Cd4O2TeSe [I-4] by MACE-MPA-0 (machine-learned potential) → cell volume V (Z = 2) 374.4 Å³
MgCdZn<sub>2</sub>Te<sub>4</sub> [P-4m2] by PBE+D3(BJ) → unit cell volume 247.3 Å³, number of formula units Z 1, volume per atom 30.91 Å³
La<sub>6</sub>NiAg [I4/mmm] by DFT-r2SCAN → volume of the conventional unit cell (16 atoms) 506.1 Å³
In<sub>2</sub>MoO<sub>5</sub> [C2/c] by r2SCAN+U → unit-cell volume (32 atoms) 406.7 Å³
YRh<sub>2</sub>B<sub>2</sub>C [I4/mmm] by DFT-PBEsol → volume of the unit cell (12 atoms) 144.5 Å³
NaBi3 [Pmmm] by r2SCAN+rVV10 → unit cell volume 125.0 Å³, number of atoms in the cell 4
Y4AlSe3 [Pm-3m] by DFT-r2SCAN → cell volume (Z = 1) 198.3 Å³
PbLa<sub>7</sub>GaAl<sub>7</sub>O<sub>24</sub> [R3] by r2SCANh → cell volume V (hexagonal axes) 2633 Å³, number of atoms in the cell 240
V<sub>4</sub>ZnSb<sub>2</sub> [I4/mcm] by r2SCAN+rVV10 → unit-cell volume 490.3 Å³, number of atoms in the cell 28
Rb<sub>2</sub>KCu<sub>3</sub>Sb<sub>2</sub> [R-3m] by DFT-r2SCAN → unit cell volume (hexagonal axes, 24 atoms) 735.5 Å³, volume per atom 30.65 Å³
CTi<sub>2</sub> [P-3m1] by GFN1-xTB (tight binding) → unit-cell volume 38.02 Å³, number of atoms in the cell 3
Mg<sub>4</sub>CoRh<sub>3</sub>Si<sub>2</sub> [Amm2] by DFT-PBEsol → conventional cell volume 307.1 Å³, number of formula units Z 2
TaMo [C2/m] by DFT-r2SCAN → unit cell volume (Z = 6) 200.6 Å³
Ru<sub>2</sub>CuAl<sub>3</sub> [Cmmm] by mBEEF → cell volume 155.2 Å³, number of formula units Z 2
Pt<sub>4</sub>BSi [C2/m] by DFT-HSE06 → conventional cell volume 168.7 Å³, number of atoms in the cell 12
NdAlGe [I4<sub>1</sub>md] by DFT-HSE06 → cell volume (12 atoms) 265.7 Å³, volume per atom 22.14 Å³
YZr<sub>5</sub>N<sub>4</sub> [C2/m] by r2SCANh → unit cell volume (20 atoms) 301.4 Å³
BiSbTe<sub>5</sub> [Cm] by PET-MAD-S 1.6+D3(BJ) (machine-learned potential) → unit-cell volume (14 atoms) 523.7 Å³
Cs<sub>3</sub>Ba<sub>7</sub>N [P4/mbm] by r2SCAN+rVV10 → unit cell volume (Z = 2) 1444 Å³, volume per atom 65.62 Å³
LiGeSbTe<sub>3</sub> [P3<sub>1</sub>] by r2SCAN+rVV10 → cell volume V 511.2 Å³, number of atoms in the cell 18
NiLi<sub>7</sub> [Fm-3m] by PET-OMat-S (machine-learned potential) → volume of the conventional unit cell (Z = 4) 507.7 Å³, volume per atom 15.87 Å³
La<sub>4</sub>Ti<sub>3</sub>O<sub>12</sub> [R-3] by DFT-HSE06 → unit-cell volume (hexagonal axes) 696.7 Å³, number of formula units Z 3
Sr<sub>3</sub>In<sub>2</sub>Bi<sub>4</sub> [Pnnm] by r2SCAN+rVV10 → cell volume (18 atoms) 640.4 Å³, volume per atom 35.58 Å³
Sr<sub>3</sub>Bi<sub>2</sub>S<sub>5</sub>F<sub>2</sub> [Imm2] by DFT-HSE06 → unit cell volume 572.9 Å³, number of atoms in the cell 24, volume per atom 23.87 Å³
InGa<sub>2</sub>BAs<sub>4</sub> [Cm] by DFT-HSE06 → conventional cell volume 346.4 Å³, number of atoms in the cell 16, volume per atom 21.65 Å³
ZrAg<sub>4</sub>As<sub>3</sub> [P2<sub>1</sub>/m] by r2SCAN+rVV10 → unit cell volume 582.4 Å³, number of formula units Z 4
C<sub>6</sub>N<sub>16</sub> [P6<sub>3</sub>/m] by r2SCAN+rVV10 → volume of the unit cell 526.2 Å³, number of formula units Z 2
Rb<sub>3</sub>Cr<sub>3</sub>SeS<sub>5</sub> [Cm] by DFT-HSE06 → cell volume 531.5 Å³, number of formula units Z 2
Lu<sub>4</sub>S<sub>4</sub>TeSe [C2/m] by MACE-MPA-0+D3(BJ) (machine-learned potential) → conventional cell volume 508.5 Å³, number of atoms in the cell 20
KMg<sub>4</sub>Sb<sub>3</sub> [R-3m] by optB88-vdW → unit-cell volume (hexagonal axes) 731.8 Å³, number of atoms in the cell 24
HfCuAg [I4mm] by PET-OMat-S (machine-learned potential) → unit cell volume (6 atoms) 101.9 Å³, volume per atom 16.98 Å³
HfSSe [R3m] by DFT-PBEsol → cell volume (hexagonal axes) 844.5 Å³, number of formula units Z 12